Task: estimate the an independent-particle absorption spectrum (r²SCAN, shifted to HSE06's gap) result for Ba1 O12 Se4 Y2 in P-1, no. 2 (gap: HSE06, wavelength: 589, thickness: 500).
Answer: calculated optical absorption edge minus bandgap 0.05 eV, 589 nm refractive index 1.78 and birefringence at 589 nm 0.109

Q: What does an independent-particle absorption spectrum (r²SCAN, shifted to HSE06's gap) give for beta-GaSe?
A: The calculated optical absorption edge minus bandgap is 0.37 eV, the birefringence at 589 nm is 0.046 and the 589 nm refractive index is 2.95.
As measured, GaSe (phase not stated) has a size of the birefringence of 0.35 (single crystal, approximate) and a refractive index of 2.6 (mid-infrared).